Simulation summary

Ag2Sr6N (P21/c) | r2SCAN meta-GGA | energy above the ground-state hull: 11 meV/atom | cohesive energy: 2.71 eV atom⁻¹ | DOS at the Fermi level: 0.59 per eV per atom | bare electronic specific heat coefficient γ: 12.42 mJ/(mol K²) | density: 3.96 g/cm^3
PtSr3 (P6322) | r2SCAN meta-GGA | energy above the ground-state hull: 0.0 meV/atom | cohesive energy: 3.34 eV atom⁻¹ | DOS at the Fermi level: 0.42 per eV per atom | bare electronic specific heat coefficient γ: 3.96 mJ/(mol K²) | density: 4.48 g/cm^3 | SOC-corrected formation energy: -0.536 eV atom⁻¹
Er4Ni2InGe4 (C2/m) | r2SCAN meta-GGA | energy above the ground-state hull: 0.0 meV/atom | DOS at the Fermi level: 0.28 per eV per atom | bare electronic specific heat coefficient γ: 7.3 mJ/(mol K²) | density: 9.38 g/cm^3
La4CoBi (C2/m) | r2SCAN meta-GGA | energy above the ground-state hull: 88 meV/atom | cohesive energy: 4.20 eV atom⁻¹ | DOS at the Fermi level: 0.94 per eV per atom | bare electronic specific heat coefficient γ: 13.32 mJ/(mol K²) | density: 7.38 g/cm^3 | SOC-corrected formation energy: -0.397 eV atom⁻¹
In3Ti2Zr2 (Cmmm) | r2SCAN meta-GGA | energy above the ground-state hull: 52 meV/atom | cohesive energy: 4.29 eV atom⁻¹ | DOS at the Fermi level: 0.50 per eV per atom | bare electronic specific heat coefficient γ: 8.33 mJ/(mol K²) | density: 7.15 g/cm^3
Ta3Ca2Na2O10 (I4/mmm) | r2SCAN meta-GGA | energy above the ground-state hull: 73 meV/atom | cohesive energy: 6.42 eV atom⁻¹ | DOS at the Fermi level: 0.09 per eV per atom | bare electronic specific heat coefficient γ: 3.4 mJ/(mol K²) | density: 6.21 g/cm^3 | SOC-corrected formation energy: -2.969 eV atom⁻¹
InNb2Ti4 (C2/m) | r2SCAN meta-GGA | energy above the ground-state hull: 48 meV/atom | cohesive energy: 4.92 eV atom⁻¹ | DOS at the Fermi level: 0.95 per eV per atom | bare electronic specific heat coefficient γ: 15.61 mJ/(mol K²) | density: 6.41 g/cm^3
AlMnCu2Se4 (I-4) | r2SCAN meta-GGA | energy above the ground-state hull: 8 meV/atom | cohesive energy: 3.75 eV atom⁻¹ | DOS at the Fermi level: 0.40 per eV per atom | bare electronic specific heat coefficient γ: 7.60 mJ/(mol K²) | density: 4.95 g/cm^3
Au2MoTi2 (Cmmm) | r2SCAN meta-GGA | energy above the ground-state hull: 71 meV/atom | cohesive energy: 4.69 eV atom⁻¹ | DOS at the Fermi level: 0.59 per eV per atom | bare electronic specific heat coefficient γ: 6.95 mJ/(mol K²) | density: 11.29 g/cm^3 | SOC-corrected formation energy: -0.336 eV atom⁻¹
PtGd4Si3 (Pm) | r2SCAN meta-GGA | energy above the ground-state hull: 37 meV/atom | cohesive energy: 5.39 eV atom⁻¹ | DOS at the Fermi level: 0.54 per eV per atom | bare electronic specific heat coefficient γ: 10.16 mJ/(mol K²) | density: 8.27 g/cm^3 | SOC-corrected formation energy: -0.920 eV atom⁻¹
AgMg3Y (P21/m) | r2SCAN meta-GGA | energy above the ground-state hull: 42 meV/atom | cohesive energy: 2.57 eV atom⁻¹ | DOS at the Fermi level: 0.51 per eV per atom | bare electronic specific heat coefficient γ: 6.05 mJ/(mol K²) | density: 3.83 g/cm^3
Ir2TaSc (P4/mmm) | r2SCAN meta-GGA | energy above the ground-state hull: 73 meV/atom | cohesive energy: 7.37 eV atom⁻¹ | DOS at the Fermi level: 0.67 per eV per atom | bare electronic specific heat coefficient γ: 6.28 mJ/(mol K²) | density: 15.56 g/cm^3 | SOC-corrected formation energy: -0.807 eV atom⁻¹
La2Cu6Si3 (P-62m) | r2SCAN meta-GGA | energy above the ground-state hull: 116 meV/atom | cohesive energy: 4.46 eV atom⁻¹ | DOS at the Fermi level: 0.54 per eV per atom | bare electronic specific heat coefficient γ: 13.9 mJ/(mol K²) | density: 6.53 g/cm^3
Sn4ZnPd3Sr2 (P-4m2) | r2SCAN meta-GGA | energy above the ground-state hull: 29 meV/atom | cohesive energy: 3.70 eV atom⁻¹ | DOS at the Fermi level: 0.41 per eV per atom | bare electronic specific heat coefficient γ: 9.7 mJ/(mol K²) | density: 7.35 g/cm^3 | SOC-corrected formation energy: -0.660 eV atom⁻¹
GaZrFe2 (Pmma) | r2SCAN meta-GGA | energy above the ground-state hull: 107 meV/atom | cohesive energy: 4.72 eV atom⁻¹ | DOS at the Fermi level: 0.57 per eV per atom | bare electronic specific heat coefficient γ: 5.36 mJ/(mol K²) | density: 7.43 g/cm^3
CuNi5Sb2 (I4/mmm) | r2SCAN meta-GGA | energy above the ground-state hull: 81 meV/atom | cohesive energy: 4.08 eV atom⁻¹ | DOS at the Fermi level: 0.76 per eV per atom | bare electronic specific heat coefficient γ: 14.32 mJ/(mol K²) | density: 9.70 g/cm^3